Computed values

Formula; Space group; Method; G-modulus [GPa]; Tensile modulus [GPa]; ν; Density ρ [g cm⁻³]; K [GPa]; Universal anisotropy index (5G_V/GR + KV/KR − 6)
Bi1 Ca1 La1; I4/mmm; r2SCAN+rVV10; 27.6; 66.8; 0.21; 6.56; 37.5; 0.14